Cs5 F11 Fe2 Rb2 [#65] by r2SCAN+U => unit cell volume (Z = 2) 851.6 Å³
Ga1 In2 Se1 Te2 [#44] by r2SCAN => unit cell volume (Z = 2) 325.3 Å³
Ac1 F6 Rb2 [#71] by r2SCAN => unit cell volume (18 atoms) 371.2 Å³
lanthanum oxide bromide (LaOBr) [#129] by r2SCAN => unit cell volume 131.0 Å³, number of formula units Z 2, volume per atom 21.83 Å³
gallium orthovanadate (GaVO4) [#82] by PBEsol => unit cell volume 244.9 Å³, number of atoms in the cell 12
Al1 Cu1 [#166] by PET-MAD-S 1.6 (machine-learned potential) => unit cell volume (hexagonal axes) 80.24 Å³, number of formula units Z 3
ordered Mg0.4Cd0.4Zn0.2S [#8] by SevenNet-l3i5 (machine-learned potential) => unit cell volume 472.5 Å³, number of atoms in the cell 20, volume per atom 23.63 Å³
InAlSb2 [R3m] by PET-MAD-S 1.6 (machine-learned potential) => unit cell volume (hexagonal axes) 385.6 Å³, number of atoms in the cell 12
Hf2 Nb1 S3 Te3 [#156] by r2SCAN+D3(BJ) => unit cell volume (Z = 1) 224.5 Å³
Cl1 Cs3 O1 [#140] by PBEsol => unit cell volume 692.8 Å³, number of atoms in the cell 20, volume per atom 34.64 Å³
Al1 Sc1 Zn4 [#216] by OFR2 => unit cell volume (Z = 4) 374.5 Å³
Cd4 S1 Se1 Te2 [#160] by r2SCAN => unit cell volume (hexagonal axes) 744.3 Å³, number of formula units Z 3
ordered CdS0.75Te0.125Se0.125 [#6] by PBEsol => unit cell volume 417.0 Å³, number of atoms in the cell 16, volume per atom 26.06 Å³
Y4CuZn2Al [R-3m] by r2SCAN => unit cell volume (hexagonal axes, 24 atoms) 538.0 Å³
silver sesquioxide (Ag2O3) [#43] by r2SCANh => unit cell volume 496.8 Å³, number of atoms in the cell 40
Cu3WO6 [P1] by r2SCAN => unit cell volume 122.4 Å³, number of atoms in the cell 10
CsCl-type PtAl by PBEsol => unit cell volume 28.59 Å³, number of atoms in the cell 2, volume per atom 14.30 Å³
iron trihydroxide (Fe(OH)3) [#148] by r2SCAN+rVV10 => unit cell volume (hexagonal axes, 84 atoms) 639.2 Å³, volume per atom 7.610 Å³
YLuO3 [R-3c] by PBE => unit cell volume (hexagonal axes) 415.2 Å³, number of atoms in the cell 30, volume per atom 13.84 Å³
Ba3 La2 O9 Y2 [#146] by HSE06 => unit cell volume (hexagonal axes) 877.4 Å³, number of atoms in the cell 48, volume per atom 18.28 Å³
Ir1 Li1 Nb1 [#189] by MS2 => unit cell volume 130.3 Å³, number of atoms in the cell 9, volume per atom 14.48 Å³
Cl4 In1 Nb1 O1 [#5] by r2SCAN+rVV10 => unit cell volume (Z = 2) 330.5 Å³, volume per atom 23.61 Å³
Al1 Hf1 Rh1 Zn1 [#216] by r2SCAN => unit cell volume 249.1 Å³, number of atoms in the cell 16
ordered MgZr0.5Ti0.5O3 [#38] by PBE => unit cell volume 277.9 Å³, number of atoms in the cell 20
Hf1 O8 Sn3 [#3] by PBE => unit cell volume 150.4 Å³, number of atoms in the cell 12, volume per atom 12.53 Å³
caesium tetrachloromercurate (Cs2HgCl4) [#62] by r2SCAN => unit cell volume (Z = 4) 1027 Å³
Al4 Mo2 Sc1 [#139] by HSE06 => unit cell volume (Z = 2) 229.3 Å³, volume per atom 16.38 Å³
In1 S2 Ta1 [#187] by PET-MAD-S 1.6 (machine-learned potential) => unit cell volume 83.57 Å³, number of formula units Z 1
La1 Ni1 Rh1 Si2 [#119] by r2SCAN => unit cell volume (10 atoms) 170.3 Å³
ordered Sn0.0625Ge0.0625Si0.875 [#111] by PET-MAD-S 1.6 (machine-learned potential) => unit cell volume (16 atoms) 337.8 Å³, volume per atom 21.11 Å³
Mo2C [Pbcn] by r2SCAN+rVV10 => unit cell volume (Z = 4) 148.1 Å³
Fe6 Ge4 Tb1 [#166] by r2SCAN => unit cell volume (hexagonal axes, Z = 3) 467.9 Å³